{"compound": "NbMoCo6", "space_group": "P-6m2", "method": "PET-OMat-S (machine-learned potential)", "enthalpy of formation [eV/atom]": -0.12}
{"compound": "Rb₂Te (dirubidium telluride)", "space_group": "I4/mmm", "method": "DFT (PBE)", "enthalpy of formation [eV/atom]": -0.88}
{"compound": "Ta₂CN", "space_group": "R3̄m", "method": "DFT (r2SCAN)", "enthalpy of formation [eV/atom]": -0.90}
{"compound": "Ta3W2C5", "space_group": "C2/m", "method": "DFT (PBEsol)", "enthalpy of formation [eV/atom]": -0.34}
{"compound": "Ba₂AgSb", "space_group": "Fm3̄m", "method": "hybrid DFT (HSE06)", "enthalpy of formation [eV/atom]": -0.83}
{"compound": "Ni2AgGe", "space_group": "Fm-3m", "method": "DFT (LDA)", "enthalpy of formation [eV/atom]": -0.02}
{"compound": "Cs₂KScBr₆", "space_group": "I4/m", "method": "r²SCAN+rVV10", "enthalpy of formation [eV/atom]": -2.05}
{"compound": "Ta₂B₂Sb", "space_group": "P4/mbm", "method": "DFT (PBE)", "enthalpy of formation [eV/atom]": 0.13}
{"compound": "MnRhGe", "space_group": "Pnma", "method": "DFT (r2SCAN)", "enthalpy of formation [eV/atom]": -0.51}
{"compound": "cubic elpasolite Cs₂KInCl₆", "method": "rev-vdW-DF2", "enthalpy of formation [eV/atom]": -1.87}
{"compound": "Ca2Pt3", "space_group": "R-3m", "method": "DFT (r2SCAN)", "enthalpy of formation [eV/atom]": -0.86}
{"compound": "SmSF", "space_group": "P4/nmm", "method": "DFT (r2SCAN)", "enthalpy of formation [eV/atom]": -3.38}